Simulation summary

Crystal & Space group & Functional & R(450 nm) [%] & R(550 nm) [%] & R(633 nm) [%] & R(650 nm) [%] \\
\hline
Sc-Zr-Zn compound ScZr$_4$Zn & P4/mmm & DFT-r2SCAN & 51 & 56 & 56 & 56 \\
V3Fe4Ga & R-3m & DFT-r2SCAN & 53 & 48 & 51 & 52 \\
BaMo$_3$As$_3$ (barium molybdenum arsenide) & P6$_3$/m & DFT-r2SCAN & 48 & 47 & 43 & 41 \\
HfZrNiRh & F-43m & DFT-r2SCAN & 37 & 38 & 52 & 58 \\
Sr$_2$Nb$_5$O$_9$ (strontium niobium oxide) & P4/mmm & DFT-r2SCAN & 25 & 36 & 32 & 31 \\
NiHg & Pm-3m & DFT-r2SCAN & 51 & 32 & 45 & 48 \\
Sc-Pd-Ag compound ScPd$_4$Ag$_3$ & I4/mmm & DFT-r2SCAN & 57 & 58 & 59 & 60 \\
La4PNSe2 & P2/m & r2SCAN+rVV10 & 26 & 19 & 10 & 9 \\
Ca$_2$Pd$_6$BAs & Pmmn & DFT-r2SCAN & 45 & 46 & 51 & 52 \\
Sc-Ru-Ga compound Sc$_2$RuGa$_3$ & P6$_3$/mmc & DFT-r2SCAN & 49 & 53 & 53 & 53 \\
Bi2MgO5 & Cmcm & DFT-r2SCAN & 15 & 13 & 15 & 25 \\
Sc$_3$SbN$_2$ & P6$_3$/mmc & DFT-r2SCAN & 32 & 56 & 62 & 63 \\